## tetragonal Ba2Pt3AgZn4 [P-4m2, No. 115]
r2SCAN meta-GGA results
ΔE_hull: 27 meV atom⁻¹
cohesive energy (E_coh): 3.59 eV per atom
electronic density of states at the Fermi level N(EF): 0.36 per eV per atom
bare Sommerfeld coefficient: 8.4 mJ/(mol K²)
mass per unit volume: 9.64 g/cm^3
energy of formation including the spin-orbit interaction: -0.570 eV per atom

## orthorhombic Ti2Pd3 [Cmcm, No. 63]
r2SCAN, harmonic, at constant volume results
constant-volume heat capacity at 298 K (r2SCAN, harmonic approximation): 118.5 J/(mol K)